{"formula": "Ba6P2I3Br", "sg": "C2/m, #12", "xc": "r2SCAN+rVV10", "energy above the convex hull [meV atom⁻¹]": 0.0, "E_coh per atom [eV per atom]": 3.93, "electronic DOS g(EF) [per eV per atom]": 0.41, "γ_band [mJ/(mol K²)]": 11.5, "ρ [g/cc]": 4.79, "formation energy with SOC [eV per atom]": -1.737}
{"formula": "zirconium bismuth telluride (Zr3Bi2Te)", "sg": "Cmcm, #63", "xc": "r²SCAN", "energy above the convex hull [meV atom⁻¹]": 2, "E_coh per atom [eV per atom]": 4.65, "electronic DOS g(EF) [per eV per atom]": 0.16, "γ_band [mJ/(mol K²)]": 2.22, "ρ [g/cc]": 9.15, "formation energy with SOC [eV per atom]": -0.634}